Calculated properties

| formula | symmetry | theory | result |
|---|---|---|---|
| triclinic Nb₂Se₉ | #2 | r²SCAN+rVV10 | average Bader charge of Nb 1.50 e; average Bader charge of Se -0.33 e |
| tetragonal Ba₂NbVO₆ | #139 | r²SCAN+U | average Bader charge of Ba 1.58 e; average Bader charge of Nb 2.79 e; average Bader charge of V 1.98 e; average Bader charge of O -1.32 e |
| trigonal Cr₃SeI₇ | #156 | r²SCAN+U+rVV10 | average Bader charge of Cr 1.24 e; average Bader charge of Se -0.71 e; average Bader charge of I -0.43 e |
| tetragonal La₂FeZnC | #123 | r²SCAN | average Bader charge of La 1.37 e; average Bader charge of Fe -0.02 e; average Bader charge of Zn -1.04 e; average Bader charge of C -1.69 e |
| monoclinic Y₆SnP₂S₃ | #12 | r²SCAN | average Bader charge of Y 1.78 e; average Bader charge of Sn -1.86 e; average Bader charge of P -2.01 e; average Bader charge of S -1.59 e |
| tetragonal potassium μ-oxo-bis(pentachlororuthenate(IV)) | #139 | r²SCAN+rVV10 | average Bader charge of K 0.87 e; average Bader charge of Ru 1.48 e; average Bader charge of O -0.75 e; average Bader charge of Cl -0.57 e |
| Sc3CoSi2 | Pnma | r²SCAN | average Bader charge of Sc 1.49 e; average Bader charge of Co -1.08 e; average Bader charge of Si -1.69 e |
| hexagonal ScIrIn | #189 | r²SCAN | average Bader charge of Sc 1.59 e; average Bader charge of Ir -1.74 e; average Bader charge of In 0.15 e |
| Zr3Co3Ga | Cmcm | r²SCAN | average Bader charge of Zr 1.38 e; average Bader charge of Co -1.25 e; average Bader charge of Ga -0.39 e |
| tetragonal PdCu₄Zn₁₅ | #123 | r²SCAN | average Bader charge of Pd -0.64 e; average Bader charge of Cu -0.19 e; average Bader charge of Zn 0.09 e |
| rhombohedral Fe₆Pd₁₂Cu | #148 | r²SCAN | average Bader charge of Fe 0.67 e; average Bader charge of Pd -0.36 e; average Bader charge of Cu 0.26 e |
| tetragonal neodymium antimonide | #123 | r²SCAN+rVV10 | average Bader charge of Nd 1.29 e; average Bader charge of Sb -1.29 e |
| RbFeAs2O7 | P-1 | r²SCAN+U | average Bader charge of Rb 0.90 e; average Bader charge of Fe 2.06 e; average Bader charge of As 2.83 e; average Bader charge of O -1.23 e |
| triclinic C₂₀H₁₄F₄N₄O₂ | #2 | r²SCAN+rVV10 | average Bader charge of C 0.42 e; average Bader charge of H 0.14 e; average Bader charge of O -1.24 e; average Bader charge of N -1.29 e; average Bader charge of F -0.68 e |
| monoclinic Pd₂RhSe₆ | #12 | r²SCAN+rVV10 | average Bader charge of Pd 0.29 e; average Bader charge of Rh 0.33 e; average Bader charge of Se -0.15 e |
| monoclinic Li₃Mg₂TaO₆ | #12 | r²SCAN | average Bader charge of Li 0.90 e; average Bader charge of Mg 1.75 e; average Bader charge of Ta 2.95 e; average Bader charge of O -1.53 e |
| monoclinic Cu₂CdSiSe₃S | #8 | r²SCAN | average Bader charge of Cu 0.45 e; average Bader charge of Cd 0.86 e; average Bader charge of Si 2.24 e; average Bader charge of Se -0.95 e; average Bader charge of S -1.14 e |
| cubic Sr₂CoTaO₆ | #225 | r²SCAN+U | average Bader charge of Sr 1.63 e; average Bader charge of Co 1.59 e; average Bader charge of Ta 2.94 e; average Bader charge of O -1.30 e |
| orthorhombic FeCoIr₄ | #36 | r²SCAN | average Bader charge of Fe 0.72 e; average Bader charge of Co 0.35 e; average Bader charge of Ir -0.27 e |
| orthorhombic Sr₂AuUS₅ | #36 | r²SCAN | average Bader charge of Sr 1.56 e; average Bader charge of Au 0.10 e; average Bader charge of U 2.13 e; average Bader charge of S -1.07 e |
| hexagonal Pu₃Br₃F₅ | #189 | r²SCAN+U | average Bader charge of Pu 2.06 e; average Bader charge of Br -0.71 e; average Bader charge of F -0.81 e |
| triclinic C₂₄H₃₈N₆O₄P₂PdS₄ | #2 | r²SCAN+rVV10 | average Bader charge of S -0.45 e |
| orthorhombic Na₂BeTe₂ | #72 | r²SCAN+rVV10 | average Bader charge of Na 0.85 e; average Bader charge of Be 1.53 e; average Bader charge of Te -1.61 e |
| orthorhombic Mg₂Pt₅Sn | #55 | r²SCAN | average Bader charge of Mg 1.65 e; average Bader charge of Pt -0.83 e; average Bader charge of Sn 0.86 e |